First-principles data

- Cu3 Mg2 Y2 (space group C2/m): r²SCAN volume 20.3 Å³ per atom